Calculated properties

Li7Cu(SO4)4·4H2O (No. 1) by r2SCAN meta-GGA -> unit cell volume 413.6 Å³, number of formula units Z 1
Mg2Si (Fm-3m) by PET-OMAD-S (machine-learned potential) -> unit cell volume (Z = 4) 252.7 Å³, volume per atom 21.06 Å³
Cu6Au2Ge (P2/m) by r2SCAN meta-GGA -> unit cell volume 122.9 Å³, number of formula units Z 1, volume per atom 13.66 Å³
BiPb2InO6 (No. 225) by SevenNet-l3i5 (machine-learned potential) -> unit cell volume (40 atoms) 610.3 Å³